Simulation summary

DFT (r2SCAN) gives the lithium strontium ruthenium oxide LiSr6Ru2O12 (space group C2/m, monoclinic) a convex hull distance ΔE_hull of 18 meV/atom, an atomisation energy per atom of 5.21 eV atom⁻¹, a DOS at E_F of 0.30 per eV per atom, a band-structure Sommerfeld coefficient γ_band of 14.9 mJ/(mol K²) and a density of 5.39 g cm⁻³.

DFT (r2SCAN) predicts that intermetallic Ta4Ir5Ga (space group Pmmm, orthorhombic) has a convex hull distance ΔE_hull of 56 meV/atom, an atomisation energy per atom of 7.63 eV atom⁻¹, a DOS at E_F of 0.63 per eV per atom, a band-structure Sommerfeld coefficient γ_band of 14.9 mJ/(mol K²), a density of 18.75 g cm⁻³ and a formation energy with SOC of -0.604 eV atom⁻¹.

DFT (r2SCAN) predicts that the rubidium chromium selenide RbCrSe2 (space group R3m, rhombohedral) has a C_v(50 K) of 35.6 J/(mol K), a C_v(100 K) of 69.6 J/(mol K), a C_v(200 K) of 90.0 J/(mol K), a C_v(298 K) of 95.2 J/(mol K), a C_v(600 K) of 98.4 J/(mol K) and a C_v(1000 K) of 99.2 J/(mol K).

r²SCAN+DMFT at 600 K with a fixed double counting predicts that LaNiCd (space group P-62m) (double counting: fixed, bands: r2scan, kelvin: 600) has a share of the density of states projected onto magnetic ions at the poorer gap edge in dynamical mean-field theory (0 if there is no gap or a wide band sets it) of 0.00 % and an electronic heat capacity coefficient by DMFT of 5.61 mJ/(mol K²).